First-principles data

Compound  Symmetry  Case  Theory  Remark  Result
hexagonal Zr2AgAuZn2  P-6m2, No. 187  at p = 7.5 GPa  r2SCAN  -  density of states within about 0.2 eV of the Fermi level 0.494 states/eV per atom
CoFeAlO4  P4122  -  r2SCAN+U  -  effective density of valence states at 300 K 1.3e+20 per cm³; distance to the next valence band of its spin 0.00 eV; distance to the valence top of the other spin 0.65 eV
rhombohedral Tl2PbPo2  R-3m, No. 166  -  r2SCAN+rVV10  -  mean Bader basin volume (Tl) 31.5 Å³; mean Bader basin volume (Pb) 29.6 Å³; mean Bader basin volume (Po) 43.3 Å³
orthorhombic RhNiPt2Al4  Imm2, No. 44  uniaxial strain ε = -2.4% along [010]  r2SCAN+rVV10+SOC  -  density of states within about 0.4 eV of the Fermi level 0.410 states/eV per atom
monoclinic Cs3PmDy2Te6  C2/m, No. 12  -  r2SCAN+rVV10  -  mean electron effective mass 0.46 electron masses
Sc3Al2N5  C2/m  -  PBEsol  -  lowest optical phonon at the zone centre (negative if imaginary) 163.5 cm⁻¹; mean electronic relative permittivity 8.755; mean lattice thermal conductivity at 300 K 13.60 W/(m K); mean lattice thermal conductivity at 300 K with a single isotope of each element 13.60 W/(m K); long-wavelength refractive index (mean over directions) 2.959
La5BiTe4  I4/mmm  -  PBEsol + spin-orbit coupling  -  phonon energy below which half of the resistivity at 77 K lies 9.6 meV
Re2O7  P212121  -  rev-vdW-DF2  -  calculated least direct gap 2.78 eV
monoclinic KLiInAs2  C2/m, No. 12  -  r2SCAN + spin-orbit coupling  -  valence spin splitting 0.00 meV; valence spin splitting coefficient α 0.00 eV Å; conduction spin splitting 0.00 meV; conduction spin splitting coefficient α 0.00 eV Å
V2O5  Cc  O vacancy, site 4a at 0.52 0.16 0.02  r2SCAN with HSE06 band edges  further charges may be stable  unpaired electrons (charge +2) 0.00; unpaired electrons (charge +1) 1
ScMgZrCu  P4mm  -  r2SCAN  -  unscreened plasma energy of free electrons 3.90 eV; least unscreened plasma energy over polarisations 3.20 eV; lowest plasmon 13.94 eV; plasmonic quality −ε1/ε2 at 633 nm 0.44; sunlight absorbed by an opaque piece 37 %; daylight through a 10 nm film 25 %
rhombohedral Nd2AgSe  R-3m, No. 166  V_Ag⁰ defect, Ag-rich chemical potentials  r2SCAN+rVV10  -  formation energy 0.76 eV
β-zirconium nitride iodide  -  -  r2SCAN+rVV10  -  mean Bader basin volume (Zr) 11.9 Å³; mean Bader basin volume (N) 14.1 Å³; mean Bader basin volume (I) 37.2 Å³
delafossite copper gallium oxide  R-3m, No. 166  V_O defect  the study of a defect in DD-RSH-CAM (with r2SCAN+rVV10's lattice and size correction)  -  defect's donor level by DD-RSH-CAM, below the conduction-band bottom 1.91 eV; distance of the anion vacancy's deepest level from a band edge, by DD-RSH-CAM 1.33 eV
monoclinic LiNpICl4  C2/m, No. 12  -  r2SCAN+U  -  sizes of spin moments (with spin-orbit coupling, Np) 2.74 μB
orthorhombic BaLu2O4  Pnma, No. 62  Ba 3d core level, reference: barium, in space group 229  r2SCAN  -  binding energy from the valence band top 778.02 eV; binding energy shift -2.48 eV; initial state part of the shift -4.18 eV; screening part of the shift 1.70 eV
orthorhombic TaNbW  Fmm2, No. 42  (111) surface plane  PBEsol  -  surface energy 3.11 J/m²
tetragonal Mg2In2BrCl5  I4/mmm, No. 139  -  GAM  -  mean electronic relative permittivity 3.714; long-wavelength refractive index (mean over directions) 1.927; birefringence (extraordinary less ordinary index) -0.045
rhombohedral CrCl3  R-3  -  r2SCAN+U+rVV10  -  electron mass (in the ab plane) 6.8 m_e; electron mass (along c) 4.5 m_e
monoclinic yttrium oxide  C2/m, No. 12  Y_i defect  HSE06  -  transition level above valence band (+3/+2) 4.59 eV; transition level below conduction band (+3/+2) 1.02 eV; transition level above valence band (+2/+1) 5.01 eV; transition level below conduction band (+2/+1) 0.59 eV; transition level above valence band (+1/-1) 5.36 eV; transition level below conduction band (+1/-1) 0.25 eV
orthorhombic K2TeI2Br2  Pmmn, No. 59  -  PBEsol  -  mean electron effective mass 0.51 electron masses
orthorhombic V2RhIr  Cmmm, No. 65  -  r2SCAN  -  largest spin moment within a sphere 0.74 μB
monoclinic Cd6S2SeTe3  Cm, No. 8  -  r2SCAN  -  lattice constant a 14.68 Å; lattice constant b 4.441 Å; lattice constant c 12.44 Å; density 5.422 g/cm³; mean distance to the nearest neighbour 2.654 Å; β of the conventional cell 114.9 °
rhombohedral cobalt metastannate  R-3, No. 148  -  r2SCAN+U  -  net magnetic moment 0.00 μB per atom